## B$_5$NaO$_9$Pb (space group P2$_1$/c, No. 14), V$_\text{B}$ center, reduced coordinates (0.41, 0.56, 0.13), position 4e
r2SCAN with HSE06 band edges results
(+/2+) thermodynamic transition level above the valence band edge: 0.46 eV
(+/2+) thermodynamic transition level below the conduction band edge: 5.48 eV
(0/+) thermodynamic transition level above the valence band edge: 1.96 eV
(0/+) thermodynamic transition level below the conduction band edge: 3.99 eV
(-/0) thermodynamic transition level above the valence band edge: 2.21 eV
(-/0) thermodynamic transition level below the conduction band edge: 3.74 eV

## Au$_2$PtSb$_2$Sn$_2$ (space group C2/m, No. 12)
DFT-r2SCAN results
average atomic basin volume of platinum from Bader analysis: 22.5 Å³
average atomic basin volume of gold from Bader analysis: 24.1 Å³
average atomic basin volume of tin from Bader analysis: 21.4 Å³
average atomic basin volume of antimony from Bader analysis: 24.9 Å³